Simulation summary

Crystal	Symmetry	Case	Functional	Remark	Index of refraction (n)	Birefringence δ
defect stannite HgIn$_{2}$Te$_{4}$	-	using the r2SCAN-rVV10 relaxed structure	r2SCAN meta-GGA	of the electrons alone, at long wavelengths	3.14	0.0288
hexagonal Ba$_{3}$MgSb$_{2}$O$_{9}$	No. 194	-	B3LYP	of the electrons alone, at long wavelengths	1.88	0.0333
orthorhombic Ac$_{2}$CuSbTe$_{5}$	No. 62	-	r2SCAN, of the electrons alone, at long wavelengths	-	3.846	0.310
monoclinic PHF$_{4}$	No. 14	-	r2SCAN, of the electrons alone, at long wavelengths	-	1.382	0.017